First-principles data

formula; symmetry; method; result
Ti3Ir4; I4/mmm, #139; PET-OMat-S (machine-learned potential); conventional cell volume (14 atoms) 214.1 Å³
yttrium hafnate; Cc, #9; r2SCAN; conventional cell volume (44 atoms) 572.9 Å³
BaIrRhB2; F222, #22; BEEF-vdW; "conventional cell volume 356.8 Å³; number of atoms in the cell 20"
Ti6Al4Bi; P4/nmm, #129; r2SCAN; "conventional cell volume 378.8 Å³; number of atoms in the cell 22; volume per atom 17.22 Å³"
CaAsPN4; Cc, #9; PBEsol; conventional cell volume (Z = 4) 351.6 Å³
Ba2LaSbO6; Fm-3m, #225; PBE; "conventional cell volume 667.8 Å³; number of atoms in the cell 40; volume per atom 16.69 Å³"
Ta4Ni3PtSi4; P-43m, #215; r2SCAN; conventional cell volume (12 atoms) 187.2 Å³
Ga3In2P4Sb; Imm2; PET-MAD-S 1.6 (machine-learned potential); "conventional cell volume 478.3 Å³; number of atoms in the cell 20; volume per atom 23.92 Å³"